| formula | symmetry | method | result | measured |
|---|---|---|---|---|
| titanium indium oxide (Ti3InO) | Imma | r²SCAN | E above hull 35 meV atom⁻¹; energy of cohesion 5.12 eV/atom; total DOS at the Fermi energy 0.39 per eV per atom; Sommerfeld constant without mass enhancement 4.55 mJ/(mol K²); ρ_calc 6.09 g/cc | - |
| HfCr2 intermetallic | Cmcm | r²SCAN | E above hull 99 meV atom⁻¹; energy of cohesion 4.35 eV/atom; total DOS at the Fermi energy 0.62 per eV per atom; Sommerfeld constant without mass enhancement 4.35 mJ/(mol K²); ρ_calc 9.92 g/cc; formation energy with SOC 0.095 eV/atom | HfCr2 (C14, P63/mmc): density = 10.2 g/cm³ |
| U2N3H | C2/m | r²SCAN | E above hull 0.0 meV atom⁻¹; energy of cohesion 6.02 eV/atom; total DOS at the Fermi energy 0.52 per eV per atom; Sommerfeld constant without mass enhancement 7.44 mJ/(mol K²); ρ_calc 11.48 g/cc; formation energy with SOC -1.481 eV/atom | - |
| La2Au3Ga6 intermetallic | P-62m | r²SCAN | E above hull 54 meV atom⁻¹; energy of cohesion 3.84 eV/atom; total DOS at the Fermi energy 0.49 per eV per atom; Sommerfeld constant without mass enhancement 12.9 mJ/(mol K²); ρ_calc 9.26 g/cc; formation energy with SOC -0.671 eV/atom | - |
| Pd5CuAu4 intermetallic | P4/mmm | r²SCAN | E above hull 14 meV atom⁻¹; energy of cohesion 3.91 eV/atom; total DOS at the Fermi energy 0.49 per eV per atom; Sommerfeld constant without mass enhancement 11.6 mJ/(mol K²); ρ_calc 14.75 g/cc; formation energy with SOC -0.108 eV/atom | - |
| niobium vanadium cobalt nitride (Nb2V4Co3N3) | C2/c | r²SCAN | E above hull 78 meV atom⁻¹; energy of cohesion 5.74 eV/atom; total DOS at the Fermi energy 0.67 per eV per atom; Sommerfeld constant without mass enhancement 19.0 mJ/(mol K²); ρ_calc 7.57 g/cc | - |
| HfTiGa2 | P4/mmm | r²SCAN | E above hull 89 meV atom⁻¹; energy of cohesion 4.66 eV/atom; total DOS at the Fermi energy 0.55 per eV per atom; Sommerfeld constant without mass enhancement 5.12 mJ/(mol K²); ρ_calc 9.03 g/cc; formation energy with SOC -0.476 eV/atom | - |
| Mg2Rh4GaSn | P4/mmm | r²SCAN | E above hull 0.0 meV atom⁻¹; energy of cohesion 4.62 eV/atom; total DOS at the Fermi energy 0.19 per eV per atom; Sommerfeld constant without mass enhancement 3.68 mJ/(mol K²); ρ_calc 9.17 g/cc; formation energy with SOC -0.707 eV/atom | - |